Formula  Symmetry  Theory  Splitting of the top two valence bands [eV]
Rb$_2$CuAs (rubidium copper arsenide)  Cmcm  r2SCAN+rVV10  0.42
K$_3$Ta$_2$S$_{11}$ (potassium tantalum sulfide)  C2/c  r2SCAN+rVV10  0.00
PdRb$_2$Br$_2$Cl$_2$  Pmm2  r2SCAN+rVV10  0.00
Y$_3$GaS$_6$ (yttrium gallium sulfide)  Cmc2$_1$  r²SCAN  0.01
Cs2CdZnF6  Fm-3m  r²SCAN  0.00
Ba$_4$AsPI$_2$  P2/m  r2SCAN+rVV10  0.00
HgCdI2  R3m  r2SCAN+rVV10  0.39
Sr3As14  P21/c  r2SCAN+rVV10  0.00
TlTaV$_2$O$_8$ (thallium tantalum vanadium oxide)  Pnma  r²SCAN  0.00
K$_2$N$_3$Br  P4/mbm  r²SCAN  0.47
C$_4$H$_{12}$N$_2$O$_{13}$Sr$_2$  P$\bar{1}$  r2SCAN+rVV10  0.05
InSe (indium selenide)  Pnnm  r2SCAN+rVV10  0.52
C$_{16}$H$_{19}$IO$_3$S  P$\bar{1}$  r2SCAN+rVV10  0.37
C$_8$H$_8$Cl$_2$N$_4$Pd  P$\bar{1}$  r2SCAN+rVV10  0.05
C$_{10}$H$_{13}$N$_3$O  P$\bar{1}$  r2SCAN+rVV10  0.07
NaAg$_3$F$_4$ (sodium silver fluoride)  Pmmn  r²SCAN  0.00